## AgAsO3 [R-3]
DFT (r2SCAN) results
cell volume V (hexagonal axes, 30 atoms): 358.5 Å³

## Pb2BiTaO6 [R-3]
MACE-MPA-0 (machine-learned potential) results
conventional cell volume (hexagonal axes, 30 atoms): 468.5 Å³

## PdScTe3 [Cm]
r2SCAN+rVV10 results
cell volume (150 atoms): 3982 Å³
volume per atom: 26.55 Å³

## HfZrSn2As2 [P4mm]
vdW-DF-cx results
volume of the unit cell (6 atoms): 127.3 Å³
volume per atom: 21.21 Å³

## Mg5FeS6 [C2/m]
DFT (PBEsol) results
cell volume (Z = 2): 407.4 Å³

## Sc2Ag3Sb3 [Cmcm]
r2SCAN+rVV10 results
conventional cell volume (160 atoms): 3632 Å³

## BaPa2O6 [P-62m]
DFT (r2SCAN) results
volume of the conventional unit cell (9 atoms): 121.7 Å³

## Mn6Pd5Ni [Immm]
DFT (r2SCAN) results
remark: not the ground state
volume of the conventional unit cell (Z = 2): 351.2 Å³

## BaSr8La3O12 [P4/mmm]
DFT (r2SCAN) results
unit cell volume (Z = 1): 416.6 Å³

## MgBeHg2Te4 [P3m1]
DFT (PBEsol) results
volume of the conventional unit cell (Z = 1): 249.3 Å³

## C16H4Cl4N4 [P-1]
rVV10 results
volume of the unit cell (Z = 1): 347.2 Å³

## Cu2MgTiO4 [Pmn2_1]
DFT (r2SCAN) results
unit-cell volume (16 atoms): 189.9 Å³